First-principles data

Crystal; Symmetry; Functional; Remark; Result; experiment
orthorhombic Cr3Ni3Pd; Cmcm; r2SCAN; the magnetic order is undecided; "largest atom-resolved magnetic moment 2.94 μB; magnetization 0.00 T; magnitude of the spin polarization at the Fermi level 0.00 %"; -
CrPdGe; P-62m; r2SCAN; -; "largest atom-resolved magnetic moment 3.51 μB; magnetization 0.00 T; magnitude of the spin polarization at the Fermi level 0.00 %; energetic preference for ferromagnetism over the lowest-lying alternative ordering -57 meV per magnetic atom"; -
trigonal Fe5Sn; P-3m1; r2SCAN; -; "largest atom-resolved magnetic moment 2.87 μB; magnetization 1.93 T; magnitude of the spin polarization at the Fermi level 35 %; energetic preference for ferromagnetism over the lowest-lying alternative ordering 70 meV per magnetic atom"; -
KGd2ONI2; Cmme; r²SCAN+rVV10; -; "largest atom-resolved magnetic moment 6.82 μB; magnetization 0.00 T; energetic preference for ferromagnetism over the lowest-lying alternative ordering -8.9 meV per magnetic atom"; -
MoFe6Sb4; I4mm; r2SCAN; -; "largest atom-resolved magnetic moment 2.92 μB; magnetization 0.94 T; magnitude of the spin polarization at the Fermi level 20 %; energetic preference for ferromagnetism over the lowest-lying alternative ordering 13 meV per magnetic atom"; -
monoclinic Ac4Co3WO12; P21/c; r²SCAN+U; -; "largest atom-resolved magnetic moment 2.57 μB; magnetization 0.00 T; energetic preference for ferromagnetism over the lowest-lying alternative ordering -53 meV per magnetic atom"; -
trigonal LaMnSbO6; P-31c; r2SCAN; -; "largest atom-resolved magnetic moment 2.51 μB; magnetization 0.00 T; energetic preference for ferromagnetism over the lowest-lying alternative ordering -3 meV per magnetic atom"; -
MnFeGaO4; Imma; r²SCAN+U; -; "largest atom-resolved magnetic moment 3.45 μB; magnetization 0.00 T; energetic preference for ferromagnetism over the lowest-lying alternative ordering -49 meV per magnetic atom"; MnFeGaO4 (spinel, Fd-3m): saturation moment per atom 0.0786 μB (slowly cooled)
tetragonal Rb2NiO2; I4/mmm; r2SCAN; -; "largest atom-resolved magnetic moment 1.28 μB; magnetization 0.00 T; energetic preference for ferromagnetism over the lowest-lying alternative ordering -5 meV per magnetic atom"; -
monoclinic IrNb3Mo2Te8; Cm; r²SCAN+rVV10; -; "largest atom-resolved magnetic moment 0.56 μB; magnetization 0.00 T; magnitude of the spin polarization at the Fermi level 4 %"; -
trigonal Mn4Fe2Ga3; P-3m1; r2SCAN; -; "largest atom-resolved magnetic moment 3.48 μB; magnetization 1.80 T; magnitude of the spin polarization at the Fermi level 35 %; energetic preference for ferromagnetism over the lowest-lying alternative ordering 20 meV per magnetic atom"; -
Ca24Hf3NbO32; P4/mmm; r2SCAN; the magnetic order is undecided; "largest atom-resolved magnetic moment 0.42 μB; magnetization 0.01 T; energetic preference for ferromagnetism over the lowest-lying alternative ordering 0.0 meV per magnetic atom"; -
monoclinic Li13Ni6Ge5O21F3; Cm; r2SCAN; -; "largest atom-resolved magnetic moment 1.59 μB; magnetization 0.00 T; energetic preference for ferromagnetism over the lowest-lying alternative ordering -84 meV per magnetic atom"; -
rhombohedral Fe6WO12; R-3; r2SCAN; -; "largest atom-resolved magnetic moment 3.63 μB; magnetization 0.00 T; energetic preference for ferromagnetism over the lowest-lying alternative ordering -280 meV per magnetic atom"; -
triclinic BaCo4N2; P1; r2SCAN; the magnetic order is undecided; "largest atom-resolved magnetic moment 2.01 μB; magnetization 0.79 T; magnitude of the spin polarization at the Fermi level 30 %; energetic preference for ferromagnetism over the lowest-lying alternative ordering 0.0 meV per magnetic atom"; -
CuCrF8; P-1; r²SCAN+U+rVV10; -; "largest atom-resolved magnetic moment 1.16 μB; magnetization 0.09 T; energetic preference for ferromagnetism over the lowest-lying alternative ordering -61 meV per magnetic atom"; -